Calculated properties

[rVV10] monoclinic cobalt monogermanide: cell volume V (Z = 8) = 219.7 Å³
[vdW-DF2] cubic Laves phase HoIr2: cell volume (Z = 8) = 466.1 Å³
[r2SCAN] tetragonal NbBeGa2 (I4/mmm): volume of the conventional unit cell = 113.6 Å³, number of formula units Z = 2
[HSE06] monoclinic FeIr3Rh (Cm) (remark: not the ground state): cell volume (Z = 2) = 137.5 Å³
[SCAN] Sn5C (P3m1): unit-cell volume = 171.8 Å³, number of formula units Z = 1, volume per atom = 28.63 Å³
[r2SCAN] hexagonal MoFeP2 (P63/mmc): cell volume = 107.3 Å³, number of formula units Z = 2
[HISS] monoclinic La4AlSbSe2 (P2/m): conventional cell volume (8 atoms) = 250.0 Å³
[PBEsol] rhombohedral cadmium zirconate (R3c): unit-cell volume (hexagonal axes, 30 atoms) = 387.1 Å³
[r2SCAN] hexagonal Ba2Sn (P63/mmc): volume of the unit cell (Z = 2) = 251.6 Å³
[MS-B86bl] orthorhombic MnIrRhSn (Pmmm) (remark: not the ground state): unit cell volume (Z = 1) = 61.33 Å³, volume per atom = 15.33 Å³
[PET-OMat-S (machine-learned potential)] trigonal RuCoNiSi6 (P3m1): cell volume = 124.1 Å³, number of formula units Z = 1
[r2SCAN+D3(BJ)] 4H hexagonal elemental silver: cell volume V (4 atoms) = 67.69 Å³